DFT results

CuIn5Te8 (space group P-42m) by r2SCAN+rVV10 (remark: without LO-TO splitting) → highest zone-center phonon 191 cm-1
Co4In3Ni3 (space group P3m1) by PET-OMat-S (machine-learned potential) (remark: without LO-TO splitting) → highest zone-center phonon 273 cm-1
CsCl-type RhAl, +2% [110] uniaxial strain by PET-OMat-S (machine-learned potential) (remark: without LO-TO splitting) → highest zone-center phonon 284 cm-1
Ti2W7 (space group P-3m1) by DFT (PBEsol) (remark: without LO-TO splitting) → highest zone-center phonon 294 cm-1